1. Ru4GeSi3 (space group R3): PET-OMAD-S (machine-learned potential) unit-cell volume (hexagonal axes, 24 atoms) 316.1 Å³, volume per atom 13.17 Å³
2. Zn2Li4F9 (space group P-3c1): DFT-r2SCAN unit cell volume 295.2 Å³, number of atoms in the cell 30, volume per atom 9.840 Å³
3. Ir2Sc3Mg (space group P4/mmm): AM05 cell volume V 113.7 Å³, number of formula units Z 1
4. Tl4Na (space group I4/mmm): DFT-r2SCAN cell volume 330.3 Å³, number of atoms in the cell 10, volume per atom 33.03 Å³
5. ZnSeO3·H2O (space group Cc): r2SCAN+rVV10 volume of the conventional unit cell 347.5 Å³, number of atoms in the cell 32
6. Bi6TiO16P2 (space group C2): DFT-HSE06 unit cell volume (Z = 2) 702.5 Å³
7. orthorhombic cadmium diphosphide: DFT-r2SCAN cell volume 280.7 Å³, number of formula units Z 4, volume per atom 23.39 Å³
8. chalcopyrite lithium thioindate: DFT (LDA) cell volume 345.3 Å³, number of formula units Z 4
9. SOD-magnesium oxide: DFT-PBE unit cell volume 178.9 Å³, number of formula units Z 6
10. Rh2LaGe2 (space group I4/mmm): DFT-r2SCAN conventional cell volume 186.8 Å³, number of atoms in the cell 10, volume per atom 18.68 Å³
11. Al2AuTi (space group P4/mmm): DFT-PBEsol cell volume V (4 atoms) 62.16 Å³
12. NiCo2Ge6 (space group P-3m1): DFT-r2SCAN volume of the unit cell 133.0 Å³, number of atoms in the cell 9, volume per atom 14.78 Å³
13. Ge2ICl7 (space group R3): rev-vdW-DF2 cell volume (hexagonal axes) 988.5 Å³, number of formula units Z 3
14. Ag4TeSe (space group P21): DFT-r2SCAN unit cell volume 278.4 Å³, number of atoms in the cell 12
15. LiRhIn2 (space group Fm-3m): DFT-r2SCAN conventional cell volume 269.9 Å³, number of formula units Z 4
16. VF4 (vanadium tetrafluoride) (space group P21/c): r2SCAN+U+rVV10 unit cell volume (10 atoms) 120.8 Å³